1. HfTa2Al2 [P4/mbm]: r2SCAN+SOC (remark: doubtful: it includes the strain energy of another functional's geometry) formation energy -0.30 eV per atom
2. Ca4Al2Si2O11 [C2, No. 5], neutral missing calcium atom, Wyckoff position 2a at (0, 0, 0), Ca-rich limit: r2SCAN formation energy 8.40 eV
3. Tutton salt Tl2Co(SeO4)2·6H2O: r2SCAN+U net magnetic moment 0.10 μB per atom
4. Sc2CuAl [Amm2, No. 38]: r2SCAN states at the Fermi level per eV per atom of its element (Sc 3d) 0.98, states at the Fermi level per eV per atom of its element (Cu 3d) 0.11, states at the Fermi level per eV per atom of its element (Al 3p) 0.34